Computed values

monoclinic Na3Pu2SnS6 [C2/m, no. 12] | DFT (r2SCAN) | ΔE_hull: 21 meV/atom | cohesive energy: 4.13 eV atom⁻¹ | total DOS at the Fermi energy: 0.39 per eV per atom | γ_band: 11.0 mJ/(mol K²) | theoretical density: 5.08 g/cm3 | formation energy per atom including spin-orbit coupling: -1.570 eV atom⁻¹
rhombohedral TaWMoAs3 [R3, no. 146] | PBEsol+DMFT | γel: 8.832 mJ/(mol K²)